First-principles data

We ran HSE on monoclinic Br4Cl2NaTeTl [C2] and found that its cell volume (Z = 2) is 654.8 Å³. When rhombohedral Ge4PtS2Se3 [R3m] is calculated with PET-OMAD-S (machine-learned potential), the cell volume (hexagonal axes, 30 atoms) is 583.3 Å³. When orthorhombic Ag7In [Fmmm] is calculated with GGA-PBEsol, the cell volume is 549.9 Å³ and the number of atoms in the cell is 32. We ran GGA-PBEsol on rhombohedral Al5P3Sb2 [R3m] and found that its cell volume (hexagonal axes) is 710.5 Å³ and its number of formula units Z is 3.